Computed values

According to r²SCAN, tetragonal PdPb₃Bi₂ (space group P4/nmm) has a logarithmic moment ω_log of the Eliashberg spectral function at the r2SCAN level of 4.2 meV, a clean-limit London penetration depth (r2SCAN) of 51 nm, a coherence length ξ of the defect-free superconductor calculated with the r2SCAN functional of 60 nm, a superconducting gap variation over the Fermi surface (r2SCAN) of 28 % and a r2SCAN product λ⟨ω²⟩ of EPC constant and mean square phonon frequency of 48 meV².
According to r²SCAN, Th4OsCSb2 (space group P-3m1) has a logarithmic moment ω_log of the Eliashberg spectral function at the r2SCAN level of 9.7 meV, a clean-limit London penetration depth (r2SCAN) of 99 nm, a coherence length ξ of the defect-free superconductor calculated with the r2SCAN functional of 120 nm, a superconducting gap variation over the Fermi surface (r2SCAN) of 73 % and a r2SCAN product λ⟨ω²⟩ of EPC constant and mean square phonon frequency of 136 meV².